{"compound": "Cs3ZnH5", "space_group": "I4/mcm, No. 140", "system": "indium-on-zinc substitution, reservoirs: phases into which the host would decompose", "method": "r2SCAN with HSE06 band edges", "remark": "further charges may be stable", "formation energy with Fermi level in mid gap [eV]": 1.15}
{"compound": "scheelite-type strontium chromate", "system": "oxygen-site vacancy, optimal growth conditions for forming the defect", "method": "r2SCAN with HSE06 band edges", "remark": "further charges may be stable", "formation energy with Fermi level in mid gap [eV]": 0.09}
{"compound": "CaB4O7", "space_group": "Pmn21", "system": "interstitial O, in the growth that favours it most", "method": "r2SCAN with HSE06 band edges", "remark": "further charges may be stable", "formation energy with Fermi level in mid gap [eV]": 4.23}
{"compound": "KInBr3", "space_group": "P-3, No. 147", "system": "tellurium-on-bromine substitution, Wyckoff site 6g, x = 0.09, y = 0.39, z = 0.12, growth conditions minimizing the defect's E_form", "method": "r2SCAN+rVV10 with HSE06 band edges", "formation energy with Fermi level in mid gap [eV]": 1.06}
{"compound": "RbSbBrF3", "space_group": "P-1, No. 2", "system": "tin-on-antimony substitution, optimal growth conditions for forming the defect", "method": "r2SCAN with HSE06 band edges", "formation energy with Fermi level in mid gap [eV]": 0.65}
{"compound": "olivine-type magnesium thioaluminate", "system": "aluminum on the sulfur site, 4c site (0.07, 0.25, 0.77), most favorable growth conditions for this defect", "method": "r2SCAN with HSE06 band edges", "remark": "further charges may be stable", "formation energy with Fermi level in mid gap [eV]": 3.01}
{"compound": "AgMg2AlTe4", "space_group": "I-42m, No. 121", "system": "magnesium on the silver site, optimal growth conditions for forming the defect", "method": "r2SCAN+rVV10 with HSE06 band edges", "remark": "further charges may be stable", "formation energy with Fermi level in mid gap [eV]": 0.46}
{"compound": "YCuS2", "space_group": "Pnma, No. 62", "system": "magnesium-on-yttrium substitution, optimal growth conditions for forming the defect", "method": "r2SCAN with HSE06 band edges", "remark": "further charges may be stable", "formation energy with Fermi level in mid gap [eV]": 0.10}
{"compound": "wurtzite aluminum arsenide", "system": "europium-on-aluminum substitution, optimal growth conditions for forming the defect", "method": "r2SCAN with HSE06 band edges", "formation energy with Fermi level in mid gap [eV]": 1.97}
{"compound": "zirconium disulfide", "space_group": "R-3m, No. 166", "system": "lithium at an interstitial site, optimal growth conditions for forming the defect", "method": "r2SCAN+rVV10 with HSE06 band edges", "formation energy with Fermi level in mid gap [eV]": -0.82}
{"compound": "Rb2YScTe4", "space_group": "P2/m, No. 10", "system": "tellurium-site vacancy, 2n site at (0.28, 0.5, 0.31), growth conditions most favorable to the defect", "method": "r2SCAN+rVV10 with HSE06 band edges", "remark": "further charges may be stable", "formation energy with Fermi level in mid gap [eV]": 0.69}
{"compound": "Ba2BiInS5", "space_group": "Cmc2_1, No. 36", "system": "europium-on-bismuth substitution, optimal growth conditions for forming the defect", "method": "r2SCAN+rVV10 with HSE06 band edges", "formation energy with Fermi level in mid gap [eV]": 0.16}
{"compound": "YBi(PO4)2", "space_group": "I-4m2, No. 119", "system": "yttrium on the bismuth site, optimal growth conditions for forming the defect", "method": "r2SCAN with HSE06 band edges", "remark": "further charges may be stable; Its formation energy is below zero at every Fermi level, so either the crystal takes up this defect in bulk, or a competing phase that would limit it isn't listed", "formation energy with Fermi level in mid gap [eV]": -0.16}
{"compound": "zinc-blende InAs", "space_group": "F-43m", "system": "interstitial Co, in the growth that favours it most", "method": "r2SCAN+rVV10 with HSE06 band edges", "remark": "further charges may be stable", "formation energy with Fermi level in mid gap [eV]": 1.52}
{"compound": "PtTeSe4", "space_group": "C2/m", "system": "Te on Pt's site, in the growth that favours it most", "method": "r2SCAN+rVV10 with HSE06 band edges", "remark": "further charges may be stable; Its formation energy is below zero at every Fermi level, so either the crystal takes up this defect in bulk, or a competing phase that would limit it isn't listed", "formation energy with Fermi level in mid gap [eV]": -0.13}
{"compound": "alpha-Bi2O2(SeO3)", "system": "lithium at an interstitial site, optimal growth conditions for forming the defect", "method": "r2SCAN+rVV10 with HSE06 band edges", "remark": "further charges may be stable", "formation energy with Fermi level in mid gap [eV]": 1.07}
{"compound": "Ta2Ni3S8", "space_group": "Pbam, No. 55", "system": "nitrogen-on-sulfur substitution, Wyckoff site 4g, x = 0.01, y = 0.85, z = 0, growth conditions minimizing the defect's E_form", "method": "r2SCAN with HSE06 band edges", "formation energy with Fermi level in mid gap [eV]": 2.57}
{"compound": "chalcopyrite zinc tin phosphide", "system": "phosphorus on the tin site, optimal growth conditions for forming the defect", "method": "r2SCAN with HSE06 band edges", "formation energy with Fermi level in mid gap [eV]": 1.15}
{"compound": "Bi6SiTe10", "space_group": "R-3m, No. 166", "system": "bismuth-site vacancy, 6c site (0, 0, 0.3), most favorable growth conditions for this defect", "method": "r2SCAN+rVV10 with HSE06 band edges", "remark": "By its imaginary polar vibration the perfect crystal would distort at 0 K, and these numbers are for the undistorted form", "formation energy with Fermi level in mid gap [eV]": 1.13}
{"compound": "HgBeTe2", "space_group": "I-42d, No. 122", "system": "tellurium on the mercury site, optimal growth conditions for forming the defect", "method": "r2SCAN+rVV10 with HSE06 band edges", "formation energy with Fermi level in mid gap [eV]": 1.55}
{"compound": "YSbSe3", "space_group": "P2_1/m, No. 11", "system": "tin-on-antimony substitution, optimal growth conditions for forming the defect", "method": "r2SCAN+rVV10 with HSE06 band edges", "formation energy with Fermi level in mid gap [eV]": 0.09}
{"compound": "ordered Hf0.5Zr0.5O2", "space_group": "P2_1, No. 4", "system": "antimony-on-zirconium substitution, optimal growth conditions for forming the defect", "method": "r2SCAN with HSE06 band edges", "formation energy with Fermi level in mid gap [eV]": 0.69}
{"compound": "palladium nitrate", "space_group": "P2_1/c, No. 14", "system": "oxygen-site vacancy, 4e (0.33, 0.19, 0.96), μ_i from equilibrium with the host's decomposition phases", "method": "r2SCAN+rVV10 with HSE06 band edges", "formation energy with Fermi level in mid gap [eV]": 0.74}
{"compound": "TmAgSe2", "space_group": "P2_12_12_1, No. 19", "system": "thulium on the silver site, optimal growth conditions for forming the defect", "method": "r2SCAN with HSE06 band edges", "remark": "further charges may be stable", "formation energy with Fermi level in mid gap [eV]": 2.21}
{"compound": "HoAsO4", "space_group": "I41/amd", "system": "Ce on Ho's site, in the growth that favours it most", "method": "r2SCAN with HSE06 band edges", "formation energy with Fermi level in mid gap [eV]": 0.13}
{"compound": "Al4(P2S6)3", "space_group": "C2", "system": "As on S's site, site 4c at 0.08 0.18 0.23, in the growth that favours it most", "method": "r2SCAN+rVV10 with HSE06 band edges", "formation energy with Fermi level in mid gap [eV]": 1.31}
{"compound": "ordered CuBSe0.5S1.5", "space_group": "C2, No. 5", "system": "sulfur-site vacancy, 4c site (0.25, 0.77, 0.31), most favorable growth conditions for this defect", "method": "r2SCAN with HSE06 band edges", "remark": "further charges may be stable", "formation energy with Fermi level in mid gap [eV]": 2.34}
{"compound": "wurtzite zinc selenide", "space_group": "P6_3mc, No. 186", "system": "lithium-on-zinc substitution, optimal growth conditions for forming the defect", "method": "r2SCAN with HSE06 band edges", "formation energy with Fermi level in mid gap [eV]": -0.08}
{"compound": "zirconium silicate", "space_group": "I4_1/amd, No. 141", "system": "silicon on the zirconium site, optimal growth conditions for forming the defect", "method": "r2SCAN with HSE06 band edges", "formation energy with Fermi level in mid gap [eV]": 4.51}
{"compound": "ordered GeSe0.5S0.5", "space_group": "P2_1/m, No. 11", "system": "fluorine-on-sulfur substitution, optimal growth conditions for forming the defect", "method": "r2SCAN+rVV10 with HSE06 band edges", "remark": "further charges may be stable", "formation energy with Fermi level in mid gap [eV]": 1.34}
{"compound": "In3AsSe6", "space_group": "P-1, No. 2", "system": "magnesium-on-indium substitution, 2i site, fractional coordinates 0.35, 0.64, 0.64, growth regime where this defect forms most readily", "method": "r2SCAN+rVV10 with HSE06 band edges", "formation energy with Fermi level in mid gap [eV]": 0.18}
{"compound": "Pr2(HPO3)3·H2O", "space_group": "P2_1/c, No. 14", "system": "native hydrogen interstitial, reservoirs: phases into which the host would decompose", "method": "r2SCAN with HSE06 band edges", "formation energy with Fermi level in mid gap [eV]": 0.79}